First-principles data

PBEsol predicts that Ca2TiTaO6 (I4/m) has a cell volume of 234.2 Å³ and a number of formula units Z of 2.
GFN1-xTB (tight binding) predicts that titania (P3$_{2}$21) has a cell volume V of 153.2 Å³, a number of formula units Z of 3 and a volume per atom of 17.02 Å³.
PET-MAD-S 1.6 (machine-learned potential) predicts that Al6 As1 P1 S4 (C2/m) has a volume of the conventional unit cell (Z = 2) of 405.6 Å³.
r2SCAN predicts that Bi4 La2 Sb2 Sc3 Th1 (C2/m) has a cell volume V of 739.9 Å³ and a number of formula units Z of 2.
SevenNet-0 (machine-learned potential) gives Sr2CuWO6 (Fm-3m) a cell volume (40 atoms) of 516.9 Å³ and a volume per atom of 12.92 Å³.
r2SCAN predicts that Ag5 Au4 Pt2 (P2/m) has a conventional cell volume of 191.5 Å³ and a number of formula units Z of 1.
r2SCAN gives Ca1 Si4 Sr1 (I$\bar{4}$m2) a unit cell volume of 259.3 Å³ and a number of formula units Z of 2.
PBE gives B4 Ca1 Ta1 (P6/mmm) a conventional cell volume (6 atoms) of 62.52 Å³ and a volume per atom of 10.42 Å³.